First-principles data

Compound	Space group	Case	Method	Result
TeSe2	C2/m	sheet, 2 layers	HSE06+D3	cleavage energy 0.23 J/m²
KCs3Br4	#65	-	r2SCAN+rVV10	mean electron mass 0.39 electron masses
eta-uranic oxide	-	(100) surface plane, 5.2 Å thick film	PBEsol+U	surface electron affinity 4.81 eV
IrScCa	#129	-	r2SCAN meta-GGA	nearest neighbours (Sc–Ir) 2.68 Å; nearest neighbours (Ca–Ir) 3.12 Å
BiSbTe3	P21/m	sheet, 1 layer	PET-OMAD-S+D3(BJ) (machine-learned potential)	cleavage energy 0.75 J/m²
Ni2La5As	#140	-	r2SCAN meta-GGA	nearest neighbours (Ni–Ni) 2.84 Å; nearest neighbours (La–Ni) 2.95 Å; nearest neighbours (La–As) 3.25 Å
W3CoGa2C	Fd-3m	-	DFT (PBEsol)	bulk modulus 281 GPa
ZnNi2La2	#15	-	r2SCAN meta-GGA	absorption of a small sphere in water (400 to 700 nm) 14 μm²/μm³; absorption of a small sphere in water (700 to 1350 nm) 4.5 μm²/μm³